First-principles data

O4SiZn2 (I-42m, No. 121); AM05; conventional cell volume 170.9 Å³; number of formula units Z 2